Simulation summary

Compound  Symmetry  System  Method  γ_el [mJ/(mol K²)]
WMoNi2  Pm  -  PBEsol+DMFT  9.884
AlIr6Co  P4/mmm  on the lattice of CoCu6Al  PBEsol+DMFT  13.344
Ni3Ag6InSb  Cm  -  PBEsol+DMFT  21.43
Cu3BaO4  Cmmm  +2.25% uniaxial strain along [001], other dimensions held  PBEsol+DMFT  22.032
Ta2NiSe6  C2/m  -  PBEsol+DMFT  4.437
A15 Mo3Sn  Pm-3n  -  PBEsol+DMFT  6.516
NbHf2As  P4/mmm  -  PBEsol+DMFT  5.564
TiSc2N3  I4/mmm  -  PBEsol+DMFT  3.552
PdHfSb  P-62m  +0.5% biaxial strain in the (0001) plane  PBEsol+DMFT  6.345
NiRuNb2  P4/mmm  -  PBEsol+DMFT  10.344
MgRh2Al  Fm-3m  -  PBEsol+DMFT  2.836
Co3NiB2  Fmm2  -  PBEsol+DMFT  31.026
Fe2Co4AlGaC2  I4/mmm  -  PBEsol+DMFT  48.91
RuCu4Au4  I4/mmm  -  PBEsol+DMFT  24.867
In2NiCa  Cmcm  -  PBEsol+DMFT  5.176
Ag2TiHf  P4mm  1 + 1 superlattice  PBEsol+DMFT  3.416